First-principles data

According to r2SCAN meta-GGA, Sr2CaInC (P4/mmm) has a formation energy per atom of 0.04 eV atom⁻¹.

According to r2SCAN meta-GGA, HoCu2Si2 (I4/mmm) has a width of the hyperbolic frequency range of 0.00 eV and an average interband ε₂ between 800 and 2500 nm of 19.

According to r2SCAN+rVV10, NbTiSi (P-62m) has a formation energy per atom of -0.74 eV atom⁻¹.

At the r2SCAN meta-GGA level, MgRhSi (Pnma) shows a formation energy per atom of -0.74 eV atom⁻¹.

According to r2SCAN+U, CaNiF4 (I4/mcm) has a net magnetic moment μ of 0.33 μ_B/atom.

At the r2SCAN meta-GGA level, Cu2Au3Zn4 (Immm) shows a formation energy per atom of -0.09 eV atom⁻¹.

According to DFT (PBEsol), Mn2FeSi (Pmmm) (remark: doubtful; without LO-TO splitting) has a highest phonon wavenumber at q = 0 (without LO–TO splitting) of 397 cm⁻¹.

According to r2SCAN meta-GGA, Nb2Fe3Sn (P63/mmc) has a Fermi-level DOS including spin-orbit effects of 0.64 per eV per atom.